Task: estimate the r2SCAN result for YNi3Au2 intermetallic [P6/mmm].
Answer: lowest optical phonon at the zone centre (negative if imaginary) -40.47 cm⁻¹